NiS2 in P-3m1 | PBEsol+DMFT | coefficient of the T-linear term in the electronic heat capacity: 3.171 mJ/(mol K²)
L12 PtNi3 in Pm-3m | PBEsol+DMFT | coefficient of the T-linear term in the electronic heat capacity: 38.636 mJ/(mol K²)
(100)-oriented monoclinic Ta₆Nb surface in C2/m, #12, 10.3 Å thick layer | PBEsol+DMFT | coefficient of the T-linear term in the electronic heat capacity: 20.202 mJ/(mol K²)
VRu, (110)-cut slab, thickness of about 8 Å, with substitution of the outermost Ru by Fe | PBEsol+DMFT | coefficient of the T-linear term in the electronic heat capacity: 6.694 mJ/(mol K²)
hexagonal titanium nitride (TiN) in P-62m, #189 | PBEsol+DMFT | coefficient of the T-linear term in the electronic heat capacity: 5.548 mJ/(mol K²); vs experiment: TiN (B1, Fm-3m): Sommerfeld coefficient = 3.3 mJ/(mol K²) (low-temperature specific heat)
rhombohedral Mg₂Cu₃S₄Te in R3m, #160, -3% axial strain in the [0001] direction | PBEsol+DMFT | coefficient of the T-linear term in the electronic heat capacity: 14.47 mJ/(mol K²)
Cu3Ni3Sn2 in Pm, +2.4% biaxial strain in the (010) plane | PBEsol+DMFT | coefficient of the T-linear term in the electronic heat capacity: 12.456 mJ/(mol K²)
tetragonal YRuSi in P4/nmm, #129 | PBEsol+DMFT | coefficient of the T-linear term in the electronic heat capacity: 4.539 mJ/(mol K²)
orthorhombic Hf₃NbRu₃Co in Amm2, #38 | PBEsol+DMFT | coefficient of the T-linear term in the electronic heat capacity: 25.280 mJ/(mol K²)
Ru3PtNi2 in P3m1 | PBEsol+DMFT | coefficient of the T-linear term in the electronic heat capacity: 31.572 mJ/(mol K²)
tetragonal V₃W₃N₄ in P4mm, #99 | PBEsol+DMFT | coefficient of the T-linear term in the electronic heat capacity: 12.01 mJ/(mol K²)
VMo2 in C2/m | PBEsol+DMFT | coefficient of the T-linear term in the electronic heat capacity: 4.506 mJ/(mol K²)